Calculated properties

Crystal	Space group	Theory	Result
Zr5TiIn4	P4/mmm	DFT (r2SCAN)	electrons per atom (filled shells, Zr 4d) 3.1; band centre from the Fermi level (filled shells, Zr 4d) -1.50 eV; electrons per atom (filled shells, Ti 3d) 2.7; band centre from the Fermi level (filled shells, Ti 3d) -1.15 eV; electrons per atom (filled shells, In 5s) 1.1; band centre from the Fermi level (filled shells, In 5s) -6.15 eV
orthorhombic CrMo₃B₄	#44	DFT (r2SCAN)	electrons per atom (filled shells, Mo 4d) 5.1; band centre from the Fermi level (filled shells, Mo 4d) -3.76 eV; electrons per atom (filled shells, Cr 3d) 5.0; band centre from the Fermi level (filled shells, Cr 3d) -2.57 eV; electrons per atom (filled shells, B 2p) 2.5; band centre from the Fermi level (filled shells, B 2p) -5.27 eV
triclinic C₁₁H₂₁AlO₆	#2	r2SCAN+rVV10	electrons per atom (filled shells, O 2p) 4.4; band centre from the valence band top (filled shells, O 2p) -4.50 eV
NbCuGa	P21/m	DFT (r2SCAN)	electrons per atom (filled shells, Ga 4p) 2.5; band centre from the Fermi level (filled shells, Ga 4p) -3.19 eV
triclinic PtB₂S₄O₁₆	#2	r2SCAN+rVV10	electrons per atom (filled shells, Pt 5d) 8.3; band centre from the valence band top (filled shells, Pt 5d) -1.13 eV; electrons per atom (filled shells, B 2p) 0.9; band centre from the valence band top (filled shells, B 2p) -8.86 eV; electrons per atom (filled shells, S 3p) 1.2; band centre from the valence band top (filled shells, S 3p) -8.01 eV
triclinic AuNa₂SbCl₆	#1	r2SCAN+rVV10	electrons per atom (filled shells, Au 5d) 9.6; band centre from the valence band top (filled shells, Au 5d) -1.74 eV; electrons per atom (filled shells, Sb 5s) 1.9; band centre from the valence band top (filled shells, Sb 5s) -7.29 eV; electrons per atom (filled shells, Sb 5p) 2.0; electrons per atom (filled shells, Cl 3p) 5.5
Ti2VNiIr2Al2	P-4m2	DFT (r2SCAN)	electrons per atom (filled shells, Ti 3d) 2.9; band centre from the valence band top (filled shells, Ti 3d) -2.63 eV; electrons per atom (filled shells, V 3d) 3.9; band centre from the valence band top (filled shells, V 3d) -1.86 eV; electrons per atom (filled shells, Ni 3d) 8.8; band centre from the valence band top (filled shells, Ni 3d) -2.52 eV
orthorhombic PdNi₂Y₆	#71	DFT (r2SCAN)	electrons per atom (filled shells, Y 4d) 2.1; band centre from the Fermi level (filled shells, Y 4d) -1.54 eV; electrons per atom (filled shells, Ni 3d) 8.9; band centre from the Fermi level (filled shells, Ni 3d) -2.06 eV; electrons per atom (filled shells, Pd 4d) 9.3; band centre from the Fermi level (filled shells, Pd 4d) -3.30 eV
orthorhombic LaSrSi₃	#63	DFT (r2SCAN)	electrons per atom (filled shells, La 5d) 2.3; band centre from the Fermi level (filled shells, La 5d) -2.44 eV; electrons per atom (filled shells, La 4f) 0.2; band centre from the Fermi level (filled shells, La 4f) -1.32 eV; electrons per atom (filled shells, Si 3p) 3.0; band centre from the Fermi level (filled shells, Si 3p) -3.53 eV
rhombohedral PaHICl	#160	r2SCAN+rVV10	electrons per atom (filled shells, I 5p) 5.0; band centre from the Fermi level (filled shells, I 5p) -4.49 eV; electrons per atom (filled shells, Cl 3p) 5.2; band centre from the Fermi level (filled shells, Cl 3p) -6.05 eV
cubic GaPdMgY	#216	DFT (r2SCAN)	electrons per atom (filled shells, Ga 4p) 2.7; band centre from the Fermi level (filled shells, Ga 4p) -2.18 eV
trigonal AlHgKF₆	#163	DFT (r2SCAN)	electrons per atom (filled shells, F 2p) 5.7; band centre from the valence band top (filled shells, F 2p) -2.15 eV